Calculated properties

Calculations on Be$_{2}$MgP$_{2}$ (space group P$\bar{3}$m1) with HSE06 yield a M$_{tot}$ of 0.00 μB per formula unit.

With r2SCAN+U, we obtain for MoNpTlO$_{6}$ (space group P$\bar{3}$1c) a total spin moment of 2.00 μB/formula unit.

With HSE06+D3(BJ), we obtain for NdOBiS$_{2}$ (space group P4/nmm) (remark: other calculations of this phase find no net moment) a total spin moment of 3.0 μB per formula unit.

With r2SCAN, we obtain for C15 ZrCo2 (space group Fd-3m) a M$_{tot}$ of 2.03 μB per formula unit.

With PBE, we obtain for CsK3Se (space group Pm-3m) a net moment of 0.00 μB/formula unit.

With r2SCAN, we obtain for PdNi$_{3}$Co$_{4}$ (space group P4/mmm) a net magnetic moment of 10.20 μB/formula unit.

With r2SCAN+rVV10, we obtain for Tl4As2S5 (space group Cm) a net magnetic moment of 0.00 μB/formula unit.

Calculations on cubic nickelous oxide with MS2 (remark: in its own antiferromagnetic order) yield a total spin moment of 0.00 μB per formula unit.

With HSE06, we obtain for Lu$_{2}$GeO$_{5}$ (space group Pnnm) a magnetic moment of 0.00 μB/formula unit.

Calculations on Ag$_{2}$BaGeSeS$_{3}$ (space group Cm) with r2SCAN yield a magnetic moment per formula unit of 0.00 μB.

Calculations on AuCs$_{2}$F (space group P2$_{1}$/m) with r2SCAN+rVV10 yield a total magnetic moment per formula unit of 0.00 μB.

With PBEsol, we obtain for Co$_{3}$Pd$_{2}$PtSi$_{3}$ (space group Amm2) (remark: another spin order may be lower) a total spin moment of 1.60 μB/formula unit.

Calculations on Na2Be5As4 (space group Cm) with PBE yield a M$_{tot}$ of 0.00 μB per formula unit.

Calculations on Mn$_{4}$ZnO$_{8}$ (space group R$\bar{3}$m) with r2SCAN+U yield a net moment of 0.00 μB/formula unit.

With HSE06, we obtain for ThBa2O4 (space group I4/mmm) a magnetic moment of 0.00 μB/formula unit.

Calculations on PdOsSb$_{6}$ (space group C2/m) with r2SCAN yield a total spin moment per formula unit of 0.00 μB.

Calculations on Ir$_{3}$NdBa$_{4}$O$_{12}$ (space group C2/m) with r2SCAN (remark: 4f moments left out) yield a net moment per formula unit of 0.00 μB.

Calculations on LiGeBO$_{4}$ (space group P6$_{3}$) with r2SCAN+rVV10 yield a net magnetic moment of 0.00 μB/formula unit.

Calculations on BaAs$_{2}$Te$_{2}$S$_{2}$ (space group P$\bar{1}$) with r2SCANh yield a net moment of 0.00 μB/formula unit.

With r2SCAN+U, we obtain for kamchatkite KCu$_{3}$O$_{9}$S$_{2}$Cl (space group Pnma) a total spin moment of 0.00 μB/formula unit.

With r2SCAN, we obtain for NiMn$_{6}$Ti$_{4}$Si (space group P$\bar{3}$m1) a magnetic moment of 13.06 μB per formula unit.

With LDA, we obtain for Fe5Cu3 (space group I4/mmm) (remark: another spin order may be lower) a total magnetic moment of 13.33 μB per formula unit.

Calculations on AgTi$_{2}$ (space group P6$_{3}$/mmc) with LDA yield a magnetic moment of 0.00 μB/formula unit.

Calculations on Ta$_{2}$MnCdO$_{7}$ (space group Ima2) with PBE+U yield a magnetic moment per formula unit of 0.00 μB.